Simulation summary

Sn$_{0.44}$In$_{0.29}$Ga$_{0.27}$O$_x$ glass by r²SCAN with HSE06's shift (remark: a learned potential made the glass) → n (λ = 633 nm) 2.062
Ca$_3$MgO$_4$ in Pmmm, No. 47 by r2SCAN → second-order elastic constant C$_{44}$ 87.2 GPa, second-order elastic constant C$_{55}$ 80.8 GPa, second-order elastic constant C$_{66}$ 86.5 GPa
Ru6AlSi5 in Immm by r2SCAN → second-order elastic constant C$_{44}$ 80.7 GPa, second-order elastic constant C$_{55}$ 190 GPa, second-order elastic constant C$_{66}$ 86.4 GPa
MgGeN$_2$ in Cm, No. 8, electron self-trapping by r2SCAN (remark: no self-trapped carrier was found) → E$_{ST}$ 0.00 eV
W$_2$Fe in I4/mcm, No. 140 by r2SCAN → imaginary part of the interband dielectric function at 0.5 eV 70, imaginary part of the interband dielectric function at 0.75 eV 63, imaginary part of the interband dielectric function at 1 eV 45, imaginary part of the interband dielectric function at 1.25 eV 42, imaginary part of the interband dielectric function at 1.5 eV 37, imaginary part of the interband dielectric function at 2 eV 34
C$_{24}$H$_{24}$N$_2$O$_8$ in P$\bar{1}$, No. 2 by r²SCAN+rVV10 shifted to the HSE06 gap → energy at which direct absorption first reaches 1 per micrometre 3.32 eV, calculated onset–gap separation (E$_{onset}$ − E$_{gap}$) 0.07 eV, energy at which direct absorption first reaches 10 per micrometre 3.52 eV, direct absorption coefficient at 589 nm 0.00 per μm, ideal PCE at 0.5 μm absorber thickness (direct transitions only) 2.0 %
Ca5Mg3 in P4/mmm by r2SCAN → imaginary part of the interband dielectric function at 3 eV 5.0, imaginary part of the interband dielectric function at 5 eV 2.3
V$_3$WCr$_2$ in P4/mmm, No. 123 by r2SCAN → incompressibility 161 GPa
K$_4$H$_2$O$_2$BrCl in Pm, No. 6 by r2SCAN → CBM effective mass 0.45 m_e
BaSr$_2$Al in P4mm, No. 99 by r2SCAN → second-order elastic constant C$_{11}$ 33.0 GPa, second-order elastic constant C$_{12}$ 5.3 GPa, second-order elastic constant C$_{13}$ 10.0 GPa, second-order elastic constant C$_{33}$ 27.4 GPa, second-order elastic constant C$_{44}$ 11.8 GPa, second-order elastic constant C$_{66}$ 13.0 GPa
2D heterostructure PtSeS/PtTeS by r²SCAN+rVV10 with HSE06 band edges → CBO (PtSeS relative to PtTeS) 0.595 eV
TaNbPt$_4$Al$_6$ in I4/mmm, No. 139 by LDA → E$_f$ -0.7 eV atom⁻¹